Simulation summary

formula; symmetry; case; method; result
calcium metaphosphate; Cc; S incorporated on the O sublattice, crystallographic site 4a located at 0.32, 0.4, 0.37; DD-RSH-CAM; "(0/2+) level relative to the valence band maximum 3.26 eV; (0/2+) level's depth below the conduction band minimum 7.24 eV"
ordered Mg0.2Cd0.8Se; I-4; In incorporated on the Cd sublattice; r2SCAN+rVV10 with HSE06 band edges; "(0/+) level relative to the valence band maximum 1.92 eV; (0/+) level's depth below the conduction band minimum 0.02 eV"